DFT results

We ran PET-OMat-S (machine-learned potential) on V5MoSi2 [P-4m2] and found that its unit-cell volume (8 atoms) is 106.4 Å³.

When Al1 Mn1 [Pm-3m, cubic] is calculated with SevenNet-l3i5 (machine-learned potential), the volume of the conventional unit cell (Z = 1) is 25.61 Å³.

When Cu2 O7 P2 [Fdd2, orthorhombic] is calculated with r2SCAN meta-GGA, the cell volume V (Z = 8) is 951.3 Å³.

When Cd3 S3 Te2 Zn2 [Cm, monoclinic] is calculated with DFT (PBEsol), the volume of the conventional unit cell is 514.0 Å³ and the number of formula units Z is 2.

We ran r2SCAN meta-GGA on Sc11 Si10 [I4/mmm, tetragonal] and found that its unit cell volume is 1547 Å³ and its number of formula units Z is 4.

We ran HSE06 hybrid DFT on Bi1 Cl2 Cu1 S1 [Cmc21, orthorhombic] and found that its unit cell volume is 451.2 Å³ and its number of atoms in the cell is 20.

When IrSbAs [P21/c] is calculated with PET-OMAD-S (machine-learned potential), the unit cell volume (12 atoms) is 235.8 Å³.

When anti-PbO-type CoSe is calculated with r2SCAN meta-GGA, the volume of the unit cell (Z = 2) is 77.36 Å³.

When Cu5 Ga7 Sr1 [Imm2, orthorhombic] is calculated with r2SCAN meta-GGA, the unit cell volume (Z = 2) is 397.0 Å³.

We ran HSE06 hybrid DFT on Be3 Mg1 S4 [Pmn21, orthorhombic] and found that its conventional cell volume (16 atoms) is 258.6 Å³.

We ran rev-vdW-DF2 on TiSn2PtSe8 [P2/m] (remark: doubtful: it relaxed to a cell whose proportions differ from the given one's by over 8%) and found that its volume of the conventional unit cell is 289.1 Å³ and its number of formula units Z is 1.

When Ag3 Fr1 S2 [C2/m, monoclinic] is calculated with BEEF-vdW, the conventional cell volume (12 atoms) is 421.1 Å³.

We ran r2SCAN meta-GGA on Al2 C2 Hf1 Ti3 [P3m1, trigonal] and found that its volume of the conventional unit cell is 116.5 Å³ and its number of formula units Z is 1.

When Pt3 Zr5 [P-4m2, tetragonal] is calculated with SevenNet-0 (machine-learned potential), the unit cell volume (Z = 1) is 153.3 Å³.

We ran revTPSS on Cu4 Pd15 Sc1 [P4/mmm, tetragonal] and found that its volume of the conventional unit cell (20 atoms) is 282.6 Å³ and its volume per atom is 14.13 Å³.

When grattarolaite (Fe3PO7) is calculated with DFT (PBEsol) (remark: not the ground state), the conventional cell volume (hexagonal axes) is 387.9 Å³, the number of formula units Z is 3 and the volume per atom is 11.75 Å³.